tetragonal Mn2GaBi3 (#115) by PET-OMat-S (machine-learned potential) (remark: without LO-TO splitting) -> highest phonon wavenumber at q = 0 (without LO–TO splitting) 152 cm⁻¹